First-principles data

With r²SCAN, we obtain for Ga₄Pd₃IrLa₂ (P-4m2, no. 115) a zz component of the La electric-field-gradient tensor in its principal axis system of -1.94 ×10²¹ V/m², an electric field gradient asymmetry η at the lanthanum nucleus of 0.90, a La quadrupolar coupling constant CQ (absolute value) of 9.68 MHz and a highest pure quadrupole resonance frequency of lanthanum of 1.89 MHz.

With r²SCAN, we obtain for WKO₂F₃ (Imma, no. 74) a zz component of the K electric-field-gradient tensor in its principal axis system of 2.29 ×10²¹ V/m², an electric field gradient asymmetry η at the potassium nucleus of 0.80, a K quadrupolar coupling constant CQ (absolute value) of 3.34 MHz, a highest pure quadrupole resonance frequency of potassium of 1.84 MHz, a zz component of the W electric-field-gradient tensor in its principal axis system of -16.6 ×10²¹ V/m² and an electric field gradient asymmetry η at the tungsten nucleus of 0.03.

With r²SCAN, we obtain for Zn₃Rh₃Sb (R-3m, no. 166) a zz component of the Rh electric-field-gradient tensor in its principal axis system of 2.62 ×10²¹ V/m², an electric field gradient asymmetry η at the rhodium nucleus of 0.28, a zz component of the Zn electric-field-gradient tensor in its principal axis system of 6.83 ×10²¹ V/m², an electric field gradient asymmetry η at the zinc nucleus of 0.36, a Zn quadrupolar coupling constant CQ (absolute value) of 20.1 MHz and a highest pure quadrupole resonance frequency of zinc of 5.89 MHz.

Calculations on Zn₅PdY₂ (Cmcm, no. 63) with r²SCAN yield a zz component of the Pd electric-field-gradient tensor in its principal axis system of 11.5 ×10²¹ V/m², an electric field gradient asymmetry η at the palladium nucleus of 0.06, a Pd quadrupolar coupling constant CQ (absolute value) of 183 MHz and a highest pure quadrupole resonance frequency of palladium of 54.8 MHz.

Calculations on TiMgTlCl₆ (Cc, no. 9) with r²SCAN+U+rVV10 yield a zz component of the Ti electric-field-gradient tensor in its principal axis system of 8.82 ×10²¹ V/m², an electric field gradient asymmetry η at the titanium nucleus of 0.39, a Ti quadrupolar coupling constant CQ (absolute value) of 52.7 MHz and a highest pure quadrupole resonance frequency of titanium of 11.1 MHz.

Calculations on LiYbS2 (R-3m) with r²SCAN yield a zz component of the Li electric-field-gradient tensor in its principal axis system of 0.02 ×10²¹ V/m², a zz component of the S electric-field-gradient tensor in its principal axis system of 1.68 ×10²¹ V/m², an electric field gradient asymmetry η at the sulfur nucleus of 0.08, a S quadrupolar coupling constant CQ (absolute value) of 2.81 MHz and a highest pure quadrupole resonance frequency of sulfur of 1.41 MHz.

Calculations on BaNiSi (Cmce) with r²SCAN yield a zz component of the Ba electric-field-gradient tensor in its principal axis system of -9.32 ×10²¹ V/m², an electric field gradient asymmetry η at the barium nucleus of 0.04, a Ba quadrupolar coupling constant CQ (absolute value) of 53.2 MHz, a highest pure quadrupole resonance frequency of barium of 26.6 MHz, a zz component of the Ni electric-field-gradient tensor in its principal axis system of 1.34 ×10²¹ V/m² and an electric field gradient asymmetry η at the nickel nucleus of 0.94.

Calculations on ZnCu₂La₂ (C2/c, no. 15) with r²SCAN yield a zz component of the La electric-field-gradient tensor in its principal axis system of 10.2 ×10²¹ V/m², an electric field gradient asymmetry η at the lanthanum nucleus of 0.35, a La quadrupolar coupling constant CQ (absolute value) of 50.8 MHz, a highest pure quadrupole resonance frequency of lanthanum of 10.8 MHz, a zz component of the Cu electric-field-gradient tensor in its principal axis system of 6.19 ×10²¹ V/m² and an electric field gradient asymmetry η at the copper nucleus of 0.05.

With r²SCAN+U+rVV10, we obtain for C4H6NiO6 (P21/c) a zz component of the Ni electric-field-gradient tensor in its principal axis system of -3.18 ×10²¹ V/m², an electric field gradient asymmetry η at the nickel nucleus of 0.55, a Ni quadrupolar coupling constant CQ (absolute value) of 12.5 MHz and a highest pure quadrupole resonance frequency of nickel of 6.53 MHz.

With r²SCAN+rVV10, we obtain for C₁₄H₁₆CdN₂O₆S (C2/c, no. 15) a zz component of the N electric-field-gradient tensor in its principal axis system of -6.46 ×10²¹ V/m², an electric field gradient asymmetry η at the nitrogen nucleus of 0.11, a N quadrupolar coupling constant CQ (absolute value) of 3.19 MHz, a highest pure quadrupole resonance frequency of nitrogen of 2.48 MHz, a zz component of the Cd electric-field-gradient tensor in its principal axis system of -9.86 ×10²¹ V/m² and an electric field gradient asymmetry η at the cadmium nucleus of 0.90.

With r²SCAN+rVV10, we obtain for SnTlRbS₃ (Cmcm, no. 63) a zz component of the Sn electric-field-gradient tensor in its principal axis system of -14.7 ×10²¹ V/m² and an electric field gradient asymmetry η at the tin nucleus of 0.66.

Calculations on LaIrCd (Cmcm) with r²SCAN yield a zz component of the La electric-field-gradient tensor in its principal axis system of -7.03 ×10²¹ V/m², a La quadrupolar coupling constant CQ (absolute value) of 35.0 MHz, a highest pure quadrupole resonance frequency of lanthanum of 7.35 MHz, a zz component of the Cd electric-field-gradient tensor in its principal axis system of -12.3 ×10²¹ V/m² and an electric field gradient asymmetry η at the cadmium nucleus of 0.03.

With r²SCAN, we obtain for IrCuBaO₆ (C2, no. 5) a zz component of the Ba electric-field-gradient tensor in its principal axis system of -8.51 ×10²¹ V/m², an electric field gradient asymmetry η at the barium nucleus of 0.42, a Ba quadrupolar coupling constant CQ (absolute value) of 48.6 MHz, a highest pure quadrupole resonance frequency of barium of 25.0 MHz, a zz component of the Cu electric-field-gradient tensor in its principal axis system of -15.4 ×10²¹ V/m² and an electric field gradient asymmetry η at the copper nucleus of 0.05.

With r²SCAN+rVV10, we obtain for Y₂As (Cmcm, no. 63) a zz component of the As electric-field-gradient tensor in its principal axis system of -5.55 ×10²¹ V/m², an electric field gradient asymmetry η at the arsenic nucleus of 0.50, an As quadrupolar coupling constant CQ (absolute value) of 41.8 MHz and a highest pure quadrupole resonance frequency of arsenic of 21.7 MHz.

With r²SCAN+U, we obtain for Sn₂PuKCl₈ (P-1, no. 2) a zz component of the K electric-field-gradient tensor in its principal axis system of -1.25 ×10²¹ V/m², an electric field gradient asymmetry η at the potassium nucleus of 0.60, a K quadrupolar coupling constant CQ (absolute value) of 1.82 MHz, a highest pure quadrupole resonance frequency of potassium of 0.963 MHz, a zz component of the Sn electric-field-gradient tensor in its principal axis system of -14.5 ×10²¹ V/m² and an electric field gradient asymmetry η at the tin nucleus of 0.14.

Calculations on PbK₄F₆ (R-3c, no. 167) with r²SCAN yield a zz component of the Pb electric-field-gradient tensor in its principal axis system of -3.15 ×10²¹ V/m², an electric field gradient asymmetry η at the lead nucleus of 0.00, a zz component of the F electric-field-gradient tensor in its principal axis system of 1.76 ×10²¹ V/m² and an electric field gradient asymmetry η at the fluorine nucleus of 0.44.

With r²SCAN+rVV10, we obtain for HfCuCsTe₂S (Cmcm, no. 63) a zz component of the Te electric-field-gradient tensor in its principal axis system of 6.80 ×10²¹ V/m², an electric field gradient asymmetry η at the tellurium nucleus of 0.99, a zz component of the S electric-field-gradient tensor in its principal axis system of -3.65 ×10²¹ V/m², an electric field gradient asymmetry η at the sulfur nucleus of 0.57, a S quadrupolar coupling constant CQ (absolute value) of 6.13 MHz and a highest pure quadrupole resonance frequency of sulfur of 3.23 MHz.

With r²SCAN, we obtain for InAgZr₄ (Cmmm, no. 65) a zz component of the Ag electric-field-gradient tensor in its principal axis system of -7.07 ×10²¹ V/m², an electric field gradient asymmetry η at the silver nucleus of 0.07, a zz component of the In electric-field-gradient tensor in its principal axis system of -13.1 ×10²¹ V/m², an electric field gradient asymmetry η at the indium nucleus of 0.07, an In quadrupolar coupling constant CQ (absolute value) of 244 MHz and a highest pure quadrupole resonance frequency of indium of 40.6 MHz.

Calculations on V₂ZnCaO₆ (P-1, no. 2) with r²SCAN+U yield a zz component of the Ca electric-field-gradient tensor in its principal axis system of -2.33 ×10²¹ V/m², an electric field gradient asymmetry η at the calcium nucleus of 0.81, a Ca quadrupolar coupling constant CQ (absolute value) of 2.30 MHz, a highest pure quadrupole resonance frequency of calcium of 0.459 MHz, a zz component of the Zn electric-field-gradient tensor in its principal axis system of -3.83 ×10²¹ V/m² and an electric field gradient asymmetry η at the zinc nucleus of 0.86.

Calculations on SnScTlCl₆ (P312, no. 149) with r²SCAN+rVV10 yield a zz component of the Sn electric-field-gradient tensor in its principal axis system of 2.30 ×10²¹ V/m², an electric field gradient asymmetry η at the tin nucleus of 0.00, a zz component of the Cl electric-field-gradient tensor in its principal axis system of -5.92 ×10²¹ V/m², an electric field gradient asymmetry η at the chlorine nucleus of 0.25, a Cl quadrupolar coupling constant CQ (absolute value) of 11.7 MHz and a highest pure quadrupole resonance frequency of chlorine of 5.91 MHz.

Calculations on CoNi4Cu (P4/mmm) with r²SCAN yield a zz component of the Co electric-field-gradient tensor in its principal axis system of -0.59 ×10²¹ V/m², an electric field gradient asymmetry η at the cobalt nucleus of 0.00, a Co quadrupolar coupling constant CQ (absolute value) of 5.97 MHz, a highest pure quadrupole resonance frequency of cobalt of 1.28 MHz, a zz component of the Cu electric-field-gradient tensor in its principal axis system of -0.16 ×10²¹ V/m² and an electric field gradient asymmetry η at the copper nucleus of 0.00.

With r²SCAN, we obtain for Al₃Au₂RhZr₂Hf (Amm2, no. 38) a zz component of the Hf electric-field-gradient tensor in its principal axis system of -12.1 ×10²¹ V/m², a Hf quadrupolar coupling constant CQ (absolute value) of 986 MHz, a highest pure quadrupole resonance frequency of hafnium of 206 MHz, a zz component of the Zr electric-field-gradient tensor in its principal axis system of -5.37 ×10²¹ V/m² and an electric field gradient asymmetry η at the zirconium nucleus of 0.70.

With r²SCAN, we obtain for CuYBaS₃ (Cmcm, no. 63) a zz component of the Cu electric-field-gradient tensor in its principal axis system of -1.41 ×10²¹ V/m², an electric field gradient asymmetry η at the copper nucleus of 0.53, a Cu quadrupolar coupling constant CQ (absolute value) of 7.51 MHz and a highest pure quadrupole resonance frequency of copper of 3.93 MHz.

With r²SCAN, we obtain for PtPd₆Ba₂Ge (C2/m, no. 12) a zz component of the Ba electric-field-gradient tensor in its principal axis system of 2.15 ×10²¹ V/m², a Ba quadrupolar coupling constant CQ (absolute value) of 12.3 MHz, a highest pure quadrupole resonance frequency of barium of 6.20 MHz, a zz component of the Ge electric-field-gradient tensor in its principal axis system of -13.7 ×10²¹ V/m² and an electric field gradient asymmetry η at the germanium nucleus of 0.08.

Calculations on Sc2NiPt3Si4 (P-4m2) with r²SCAN yield a zz component of the Sc electric-field-gradient tensor in its principal axis system of 2.06 ×10²¹ V/m², an electric field gradient asymmetry η at the scandium nucleus of 0.03, a Sc quadrupolar coupling constant CQ (absolute value) of 11.0 MHz, a highest pure quadrupole resonance frequency of scandium of 2.35 MHz, a zz component of the Ni electric-field-gradient tensor in its principal axis system of -3.59 ×10²¹ V/m² and an electric field gradient asymmetry η at the nickel nucleus of 0.00.

With r²SCAN, we obtain for NiFeSrAs₂ (I-4m2, no. 119) a zz component of the Ni electric-field-gradient tensor in its principal axis system of -0.54 ×10²¹ V/m², an electric field gradient asymmetry η at the nickel nucleus of 0.15, a Ni quadrupolar coupling constant CQ (absolute value) of 2.12 MHz, a highest pure quadrupole resonance frequency of nickel of 1.06 MHz, a zz component of the As electric-field-gradient tensor in its principal axis system of 4.17 ×10²¹ V/m² and an electric field gradient asymmetry η at the arsenic nucleus of 0.95.

With r²SCAN, we obtain for PdMgDy (P-62m, no. 189) a zz component of the Mg electric-field-gradient tensor in its principal axis system of 0.47 ×10²¹ V/m², an electric field gradient asymmetry η at the magnesium nucleus of 0.51, a Mg quadrupolar coupling constant CQ (absolute value) of 2.28 MHz and a highest pure quadrupole resonance frequency of magnesium of 0.655 MHz.

With r²SCAN, we obtain for Ag₂CoMg₈ (Immm, no. 71) a zz component of the Co electric-field-gradient tensor in its principal axis system of 2.17 ×10²¹ V/m², an electric field gradient asymmetry η at the cobalt nucleus of 0.58, a Co quadrupolar coupling constant CQ (absolute value) of 22.0 MHz, a highest pure quadrupole resonance frequency of cobalt of 4.56 MHz, a zz component of the Ag electric-field-gradient tensor in its principal axis system of 2.77 ×10²¹ V/m² and an electric field gradient asymmetry η at the silver nucleus of 0.08.

With r²SCAN, we obtain for HfN (P6₃/mmc, no. 194) a zz component of the Hf electric-field-gradient tensor in its principal axis system of 1.96 ×10²¹ V/m², an electric field gradient asymmetry η at the hafnium nucleus of 0.00, a Hf quadrupolar coupling constant CQ (absolute value) of 160 MHz, a highest pure quadrupole resonance frequency of hafnium of 34.3 MHz, a zz component of the N electric-field-gradient tensor in its principal axis system of -1.74 ×10²¹ V/m² and an electric field gradient asymmetry η at the nitrogen nucleus of 0.00.

With r²SCAN, we obtain for MnNi3Al4 (Pmmm) a zz component of the Mn electric-field-gradient tensor in its principal axis system of 2.05 ×10²¹ V/m², an electric field gradient asymmetry η at the manganese nucleus of 0.90, a Mn quadrupolar coupling constant CQ (absolute value) of 16.4 MHz and a highest pure quadrupole resonance frequency of manganese of 4.40 MHz.

Calculations on Ni₄Bi₃LaO₁₂ (P1, no. 1) with r²SCAN+U yield a zz component of the La electric-field-gradient tensor in its principal axis system of 10.1 ×10²¹ V/m², an electric field gradient asymmetry η at the lanthanum nucleus of 0.96, a La quadrupolar coupling constant CQ (absolute value) of 50.4 MHz and a highest pure quadrupole resonance frequency of lanthanum of 9.73 MHz.

Calculations on Ir₉Ta₂Ti (P4/mmm, no. 123) with r²SCAN yield a zz component of the Ti electric-field-gradient tensor in its principal axis system of 0.31 ×10²¹ V/m², an electric field gradient asymmetry η at the titanium nucleus of 0.00, a Ti quadrupolar coupling constant CQ (absolute value) of 1.88 MHz, a highest pure quadrupole resonance frequency of titanium of 0.402 MHz and an electric field gradient asymmetry η at the tantalum nucleus of 0.00.